First-principles data

Task: estimate the DFT-r2SCAN result for the scandium plutonium oxide ScPuO3 in Pnma, no. 62.
Answer: cell volume V 257.8 Å³, number of formula units Z 4 and volume per atom 12.89 Å³

Q: What does DFT-HSE06 give for the V-Fe compound V5Fe in Cmmm, no. 65?
A: The unit-cell volume (Z = 2) is 148.0 Å³.

Q: What does SevenNet-l3i5 (machine-learned potential) give for the magnesium indium fluoride MgInF5 in Immm, no. 71?
A: The unit-cell volume (14 atoms) is 200.8 Å³.

Task: estimate the DFT-PBEsol result for KCdSbBrCl5 in P1, no. 1.
Answer: unit cell volume 281.4 Å³, number of atoms in the cell 9 and volume per atom 31.26 Å³

Task: estimate the DFT-PBEsol result for Ga2AlN3 in P3m1.
Answer: unit-cell volume (Z = 1) 66.41 Å³

Q: What does DFT-HSE06 give for the Sr-Ca-Au-Zn compound SrCaAu2Zn2 in P-3m1, no. 164?
A: The volume of the conventional unit cell is 144.5 Å³ and the number of formula units Z is 1.

Q: What does DFT-r2SCAN give for the Ba-Hg-Sn compound BaHg2Sn2 in C2/m, no. 12?
A: The conventional cell volume is 599.4 Å³, the number of atoms in the cell is 20 and the volume per atom is 29.97 Å³.

Task: estimate the optB86b-vdW result for the gold iodide AuI in Cmme, no. 67.
Answer: cell volume (Z = 4) 257.1 Å³